Simulation summary

formula, symmetry, method, result
PbY₂I₂, P3̄m1, r²SCAN+rVV10, conventional cell volume (Z = 1) 178.0 Å³
Mn₂FeN₂, I4/mmm, r2SCAN meta-GGA, unit-cell volume (10 atoms) 103.0 Å³; volume per atom 10.30 Å³
eta-AuSn₄, Ccce, HSE03+SOC, unit cell volume (Z = 4) 507.9 Å³
BaAlSi, P4/nmm, rev-vdW-DF2, volume of the unit cell (6 atoms) 155.1 Å³
half-Heusler LuNiBi, -, DFT (PBEsol), conventional cell volume (Z = 4) 251.2 Å³
LuZrCo₄B₄, P4/mmm, r2SCAN meta-GGA, unit-cell volume 106.3 Å³; number of formula units Z 1
schreibersite (Fe₂NiP), -, PET-OMat-S (machine-learned potential), unit cell volume (Z = 8) 353.4 Å³; volume per atom 11.04 Å³
cubic magnesium hexafluorozirconate, -, r2SCAN meta-GGA, volume of the unit cell 508.1 Å³; number of atoms in the cell 32; volume per atom 15.88 Å³